Computed values

| Formula | Space group | Method | Product of resistivity and electron mean free path along the least favourable axis [×10⁻¹⁶ Ω m²] |
|---|---|---|---|
| Ir5Mo4Nb | No. 123 | r²SCAN | 13.2 |